Simulation summary

Calculations on IrCoZr (Imma, #74) with r2SCAN meta-GGA yield an energy above the convex hull of 60 meV atom⁻¹, a cohesive energy of 6.44 eV per atom, a density of states at the Fermi level of 0.58 per eV per atom, a bare electronic specific heat coefficient γ of 4.14 mJ/(mol K²), a density ρ of 12.23 g/cm3 and a DFT+SOC formation energy of -0.597 eV per atom.